Calculations on Ca4IrAg (space group C2/c) with r2SCAN yield a distance to the convex hull of 1 meV/atom, an E_coh of 3.37 eV/atom, a density of states at the Fermi level of 0.53 per eV per atom, a band-structure Sommerfeld coefficient γ_band of 7.44 mJ/(mol K²), a crystal density of 4.40 g cm⁻³ and a formation energy with SOC of -0.306 eV/atom.
With r2SCAN, we obtain for Cr3Rh3S8 (space group P-1) a distance to the convex hull of 58 meV/atom, an E_coh of 4.38 eV/atom, a density of states at the Fermi level of 0.30 per eV per atom, a band-structure Sommerfeld coefficient γ_band of 9.9 mJ/(mol K²) and a crystal density of 5.21 g cm⁻³.
With r2SCAN, we obtain for Rh4SnSb (space group Cmcm) a distance to the convex hull of 36 meV/atom, an E_coh of 4.94 eV/atom, a density of states at the Fermi level of 0.70 per eV per atom, a band-structure Sommerfeld coefficient γ_band of 9.96 mJ/(mol K²), a crystal density of 11.33 g cm⁻³ and a formation energy with SOC of -0.336 eV/atom.
With PET-OMAD-S (machine-learned potential), we obtain for SrBe2N2 (space group I4/mcm) (remark: doubtful: differences from other cells or methods may come from unequal k-meshes, smearings or other settings) an isotropically averaged linear thermal expansion coefficient (TEC) at 300 K of 10.42 ×10⁻⁶ K⁻¹, a CTE perpendicular to c at 300 K of 1.519 ×10⁻⁶ K⁻¹, a linear thermal expansion coefficient parallel to the c axis at 300 K of 28.23 ×10⁻⁶ K⁻¹, a mean Gruneisen parameter ⟨γ⟩ (300 K) of 1.225, a heat capacity C_p at 300 K of 80.00 J/(mol K) and an entropy S at T = 298.15 K of 74.35 J/(mol K).
Calculations on Zr2Ti5Ni2Zn (space group P4/mbm) with r2SCAN yield a distance to the convex hull of 39 meV/atom, an E_coh of 4.76 eV/atom, a density of states at the Fermi level of 0.98 per eV per atom, a band-structure Sommerfeld coefficient γ_band of 23.1 mJ/(mol K²) and a crystal density of 5.96 g cm⁻³.
With r2SCAN, we obtain for Zr2Se3 (space group P-31c) a distance to the convex hull of 23 meV/atom, an E_coh of 5.36 eV/atom, a density of states at the Fermi level of 0.42 per eV per atom, a band-structure Sommerfeld coefficient γ_band of 4.95 mJ/(mol K²) and a crystal density of 5.87 g cm⁻³.
With PBEsol+DMFT, we obtain for SrRh2B2 (space group Fddd) an electronic specific heat coefficient of 2.290 mJ/(mol K²).
With PBEsol+DMFT, we obtain for Ti4Cu3Ag3 (space group Amm2) (remark: not the ground state) an electronic specific heat coefficient of 49.57 mJ/(mol K²).